DFT results

When R3m GeTe(11-20) on I-42d ZnGeP2(110) is calculated with r2SCAN+rVV10 with HSE06 band edges, the CBO (film − the substrate) is -0.49 eV.
We ran r2SCAN+rVV10 on F-43m AlSb(100) on F-43m ZnTe(100), fit 2 (remark: this method missed its lab check) and found that its CBO (film − the substrate) is -0.30 eV.
When the orthorhombic scandium(III) sulfide (001)/cubic carbon(110) interface is calculated with r2SCAN+rVV10 with HSE06 band edges, the CBO (film − the substrate) is -3.03 eV.